Computed values

* Al₂MgTe₄ (space group I-4): r2SCAN+rVV10 volume 32 Å³ per atom
* GaMg₂Ni (space group P6₃/mmc): r2SCAN volume 16 Å³ per atom
* Br₅Rb₃Tl₂ (space group C2/m): r2SCAN+rVV10 volume 38 Å³ per atom
* As₂InRbZn (space group C2/m): r2SCAN+rVV10 volume 29 Å³ per atom
* Rb3TlNd4Te8 (space group R-3m): r2SCAN+rVV10 volume 38 Å³ per atom
* Mg₂Pd₃Sc₃ (space group P4/mmm): r2SCAN volume 19 Å³ per atom
* Ga₄InIr₃La₂ (space group P-4m2): r2SCAN volume 20 Å³ per atom
* Fe₂MgMnN (space group P4/mmm): r2SCAN volume 12 Å³ per atom
* zirconium ditelluride (ZrTe₂) (space group R-3m), (0001) in-plane biaxial strain of -1%: LDA volume 29 Å³ per atom
* Au5Pd (space group P4/mmm): r2SCAN+rVV10 volume 17 Å³ per atom
* FeNb₄S₈ (space group P6₃/mmc): r2SCAN volume 18 Å³ per atom
* GaMg₄Sn₅ (space group P4/mmm): PBEsol volume 23 Å³ per atom